Calculated properties

Compound; Symmetry; Functional; Energy separation between the two highest valence bands [eV]
tetragonal CaHBr; P4/nmm; r2SCAN+rVV10; 0.07